WMnCa₂O₆ (space group #146), at a temperature of 600 K by r2SCAN+U → third-order anharmonic force in classically sampled thermal configurations as a percent of the harmonic force 23, % of heat-carrying phonon scattering from 4ph processes 10, coherences' conductivity κC as a percentage of total lattice thermal conductivity 31
alpha-WCl₆ by r2SCAN+rVV10 → effective mass of holes in the a–b plane 3.3 m0, hole effective mass along the c axis 5.9 m0
TaPb₂ScO₆ (space group #14) by DFT (PBEsol) → V/N 13 A^3/atom
alpha-Bi₂SeO₅ by rVV10 → me* 0.63 m0
K₂Mn(SeO₄)₂·2H₂O (space group #2) by r2SCAN+U → average self-force constant of K 39 N/m, average self-force constant of Mn 144 N/m, average self-force constant of H 267 N/m, average self-force constant of Se 947 N/m, average self-force constant of O 314 N/m
GaCo₄CuS₈ (space group #216), at a temperature of 300 K by DFT (r2SCAN) → third-order anharmonic force in classically sampled thermal configurations as a percent of the harmonic force 13, % of heat-carrying phonon scattering from 4ph processes 5, coherences' conductivity κC as a percentage of total lattice thermal conductivity 1
AgNiO(AsO4) (space group P-1) by r2SCAN+U → 45 component of the elastic stiffness tensor in Voigt notation 5.5 GPa, 46 component of the elastic stiffness tensor in Voigt notation 3.6 GPa, 56 component of the elastic stiffness tensor in Voigt notation 18.4 GPa
Pb₃Mg₂S₃Se₂ (space group #44) by vdW-DF2 → theoretical electronic band gap 0.9 eV
Ni₂YLaB₂N₂ (space group #99) by DFT (r2SCAN) → Ni 3d orbital occupancy per atom 8.7, occupied Ni 3d band center relative to the Fermi level -2.46 eV, B 2p orbital occupancy per atom 2.2, occupied B 2p band center relative to the Fermi level -4.48 eV, N 2p orbital occupancy per atom 3.9, occupied N 2p band center relative to the Fermi level -4.51 eV
Ti₆Ca₂O₁₁N₂ (space group #8) by DFT (r2SCAN) → distance between the nearest titanium and oxygen atoms 1.74 Å, distance between the nearest titanium and nitrogen atoms 1.85 Å, distance between the nearest calcium and oxygen atoms 2.40 Å
C₁₄H₁₄ClNO₆ (space group #2) by r2SCAN+rVV10 → N 2p orbital occupancy per atom 3.7, barycentre of the filled part of the N 2p band referenced to the valence band edge Ev -6.09 eV, Cl 3p orbital occupancy per atom 5.1, barycentre of the filled part of the Cl 3p band referenced to the valence band edge Ev -3.33 eV
3C-SiC, ε_biax = +1% in the (111) plane, all other strains zero by GFN1-xTB (tight binding) → lowest ω_opt(Γ) (< 0 if imaginary) 662.0 1/cm
CdPd₅P (space group #123), neutral Pd-on-Cd antisite, 28-atom simulation cell, with respect to the elemental phases by DFT (r2SCAN) → E_f 1.4 eV
Mg(0001) on Ta2O5(100) (B-type pentoxide structure) by r2SCAN+rVV10 (remark: this method failed its lab check) → work of separation 0.92 J/m2, interfacial work of adhesion (bounded above by 2γ of the metal) 0.92 J/m2, contact angle 67 °
TlCeCu2F8 (space group I422) by r2SCAN+U → V/N 15 A^3/atom
Ni₃SrB (space group #74) by DFT (r2SCAN) → heat of formation -0.2 eV atom⁻¹
(001)-oriented RuSrO₃ surface (space group #62), 2 O termination above O by DFT (r2SCAN) → surface energy σ 1.4 J/m2
Sn₂La (space group #65) by PBEsol+SOC → electron-phonon coupling parameter λep 0.53, percentage of the electron-phonon coupling constant λ from the three lowest branches 36 %, superconducting transition temperature 0.84 K, anisotropic superconducting transition temperature 0.90 K, McMillan Tc 0.98 K, Allen–Dynes Tc 1.0 K
Zn₅Te₄Se (space group #156) by r2SCAN+rVV10 → G-modulus 25 GPa, Young modulus 65 GPa
Ba3ZnFe2O9 (space group P-3m1) by r2SCAN+U → plasma energy 2.17 eV, √⟨v_F²⟩ 2.54 ×10⁵ m/s, ρ·λ 32.1 ×10⁻¹⁶ Ω m², smallest intraband plasma frequency 2.02 eV, maximum plasma energy ħω_p 2.25 eV, electrical resistivity times electron mean free path (ρ·λ) for transport along the best axis 30.5 ×10⁻¹⁶ Ω m²
Ti₂WHfSi₄ (space group #25), under 6 GPa by hybrid DFT (HSE06) → DOS within ~0.2 eV of EF 0.340 states/eV per atom
Ni₉Mg₃C₂P (space group #164) by DFT (r2SCAN) → Ni 3d partial density of states at the Fermi level per eV per Ni atom 0.49, C 2p partial density of states at the Fermi level per eV per C atom 0.28, P 3p partial density of states at the Fermi level per eV per P atom 0.28
YCe₅S₆ (space group #12) by DFT (r2SCAN) → magnetic moment 0.0 μ_B/atom
ZrMgN₂ (space group #141) by DFT (r2SCAN) → theoretical direct band gap 1.01 eV